fergusonite YNbO4 [C2/c] by PBEsol -> unit cell volume 289.6 Å³, number of atoms in the cell 24, volume per atom 12.07 Å³
Al13Cu2Ge2Ni12 [P-3m1] by r2SCAN -> volume of the unit cell 353.8 Å³, number of atoms in the cell 29
Ti3W2Zn [P-3m1] by r2SCAN -> volume of the conventional unit cell (6 atoms) 93.84 Å³
Cd2STe [P-4m2] by PBEsol -> unit cell volume 117.3 Å³, number of atoms in the cell 4, volume per atom 29.31 Å³
Eu3Fe5O12 garnet by LDA -> conventional cell volume (Z = 8) 1781 Å³
2H beta-GaSe by r2SCAN+rVV10 -> unit cell volume 196.6 Å³, number of formula units Z 4
O4SiTi [C2] by PBE -> unit cell volume 501.2 Å³, number of formula units Z 4
ScZr [P-6m2] by PBEsol -> unit cell volume (2 atoms) 45.68 Å³